{"compound": "BeP2", "space_group": "P21/c", "system": "+1% biaxial strain in the (010) plane", "method": "hybrid DFT (HSE06)", "calculated band gap [eV]": 1.81}
{"compound": "MnPt₄CoNi₃", "space_group": "#44", "system": "(001) plane strained biaxially by +3%, remaining dimensions unchanged", "method": "hybrid DFT (HSE06)", "calculated band gap [eV]": 0.00}
{"compound": "YRuVO6", "space_group": "Pmna", "method": "DFT (r2SCAN)", "calculated band gap [eV]": 0.48}
{"compound": "Sn2CdPb2SeTe4", "space_group": "Amm2", "method": "DFT (r2SCAN)", "calculated band gap [eV]": 0.00}
{"compound": "(110) Au₃In₂Bi₂ surface", "space_group": "#12", "system": "film thickness 12.2 Å", "method": "optB88-vdW", "calculated band gap [eV]": 0.00}
{"compound": "(110) LaPdIn₄ surface", "space_group": "#63", "system": "film thickness 4.4 Å", "method": "HISS", "calculated band gap [eV]": 0.00}
{"compound": "C₆H₁₁NO₂", "space_group": "#33", "system": "at 2 GPa", "method": "M06-SX", "calculated band gap [eV]": 6.93}
{"compound": "RbNaS", "space_group": "P4/nmm", "method": "DSH", "calculated band gap [eV]": 4.67}